DFT results

Experimentally, CdSiAs2 (I-42d) has a density of 5.12 g/cm³ (chalcopyrite, 298 K, X-ray).
Q: What does r²SCAN give for chalcopyrite cadmium silicon arsenide (I-42d, no. 122)?
A: The density is 5.03 g/cm³, the energy above competing phases is -48 meV/atom and the cohesive energy is 3.07 eV/atom.

In experiments on Tl2GeS3 (P-1), the density is 5.95 g/cm³ (triclinic, calculated from measured cell, X-ray).
Q: What does r2SCAN+rVV10 give for Tl2GeS3 (P-1)?
A: The density is 6.06 g/cm³, the energy above competing phases is -7 meV/atom and the cohesive energy is 3.50 eV/atom.

Q: What does r2SCAN+D3(BJ) give for Mn2BeO8 (P-3m1, no. 164)?
A: The density is 3.024 g/cm³, the mean distance to the nearest neighbour is 1.607 Å, the lattice constant a is 5.139 Å, the lattice constant c is 5.928 Å and the mean distance from the Be site to its 6 nearest neighbours is 1.802 Å.

Q: What does r2SCAN+rVV10 give for Ti7Te8 (P3m1, no. 156)?
A: The density is 6.48 g/cm³, the energy above competing phases is 14 meV/atom, the cohesive energy is 4.47 eV/atom and the states at Fermi level is 0.50 per eV per atom.

Q: What does r²SCAN give for Al5Cd2Be10Au16Pt2Ir10 (I4/m, no. 87)?
A: The density is 15.53 g/cm³, the energy above competing phases is 31 meV/atom, the cohesive energy is 4.83 eV/atom and the states at Fermi level is 0.20 per eV per atom.

Experiment gives PdSe (P42/m) a density of 7.8 g/cm³.
Task: estimate the r2SCAN+rVV10 result for PdSe (palladium(II) selenide) (R-3m, no. 166).
Answer: density 7.96 g/cm³, energy above competing phases 139 meV/atom, cohesive energy 3.81 eV/atom and states at Fermi level 0.54 per eV per atom

Q: What does r²SCAN give for Ir6Sr3KO19 (R3, no. 146)?
A: The density is 7.24 g/cm³, the energy above competing phases is 12 meV/atom, the cohesive energy is 4.97 eV/atom and the states at Fermi level is 0.21 per eV per atom.

Q: What does r²SCAN give for NiV9O15 (P-1)?
A: The density is 5.08 g/cm³, the energy above competing phases is 28 meV/atom, the cohesive energy is 6.11 eV/atom and the states at Fermi level is 0.37 per eV per atom.

Task: estimate the r²SCAN result for Al5Cu2Ag2Ir (Cm, no. 8).
Answer: density 7.185 g/cm³, mean distance to the nearest neighbour 2.529 Å, lattice constant a 12.57 Å, lattice constant b 4.169 Å, lattice constant c 7.047 Å and β of the conventional cell 123.1 °

Q: What does r2SCAN+U give for TaTiCrO6 (Cmm2, no. 35)?
A: The density is 6.48 g/cm³ and the energy above competing phases is 13 meV/atom.

Task: estimate the r²SCAN result for Ta2In2O5 (Pm, no. 6).
Answer: density 7.24 g/cm³, energy above competing phases 115 meV/atom, cohesive energy 6.17 eV/atom and states at Fermi level 0.09 per eV per atom

Task: estimate the r²SCAN result for Ti3MgC2N2 (P4/mmm, no. 123).
Answer: density 4.62 g/cm³, cohesive energy 6.23 eV/atom and states at Fermi level 0.13 per eV per atom